DFT results

crystal; symmetry; case; method; electric quadrupole splitting at the gold nucleus [mm/s]
SnAuRhNi; F4̄3m, No. 216; Mössbauer hyperfine parameters of 197Au; r²SCAN; 0.00
MgTiPdAu; F-43m; 197Au Mössbauer spectrum; r²SCAN; 0.00